First-principles data

We ran r²SCAN+rVV10 on Au2GeTe3 [Imm2] and found that its shear modulus of elasticity is 15.8 GPa, its elastic modulus (E) is 43.6 GPa, its lateral contraction ratio ν is 0.37, its volumetric mass density is 7.86 g/cm^3, its bulk modulus of elasticity is 56.8 GPa and its A^U is 1.4.
When the (0 1 0) face of monoclinic PtNi2Ag3O6 [No. 12] (d_slab = 13.5 Å) is calculated with PBEsol+DMFT, the long-time d-shell moment in the paramagnet (maximum over sites) is 1.833 Bohr magnetons and the largest equal-time local magnetic moment of any d shell is 1.888 Bohr magnetons.
We ran DFT (r2SCAN) on tetragonal Sr2Zn3Ga4Al [No. 115] and found that its plasma energy is 5.36 eV, its rms Fermi velocity ⟨v_F²⟩^(1/2) is 8.60 ×10⁵ m/s, its bulk resistivity × electron mean free path is 15.4 ×10⁻¹⁶ Ω m², its lowest Drude plasma frequency is 4.01 eV, its plasma frequency along the direction where it is highest is 5.91 eV and its ρλ product along the best axis is 12.8 ×10⁻¹⁶ Ω m².
We ran r²SCAN+rVV10 on hexagonal Mg (0001) covered by hexagonal C (0001) and found that its W_sep is 0.292 J m-2, its shortest distance across the interface is 3.80 Å and its contact potential is 0.481 eV.
When the (110) surface of SrCa2Al [P4/mmm] (5.3 Å film) is calculated with DFT-LDA, the density of electronic states g(E) within roughly 0.2 eV on either side of the Fermi level is 1.010 states/eV per atom.
When tetragonal Y2RhPd [No. 123] is calculated with DFT (r2SCAN), the Y 4d PDOS at EF (states/eV/Y atom) is 0.47, the Rh 4d PDOS at EF (states/eV/Rh atom) is 0.36 and the Pd 4d PDOS at EF (states/eV/Pd atom) is 0.17.
We ran DFT (PBEsol) on orthorhombic Hf2Zr3Al [No. 38] and found that its E_f is -0.13 eV atom⁻¹.
We ran r²SCAN+rVV10 shifted to the HSE06 gap on monoclinic C23H12OS2 [No. 5] and found that its computed onset energy in excess of the band gap Eg is 0.04 eV, its 589 nm absorption coefficient due to k-conserving transitions is 0.00 per μm and its theoretical maximum power conversion efficiency of a 0.5 μm thick solar cell from direct absorption is 22.3 %.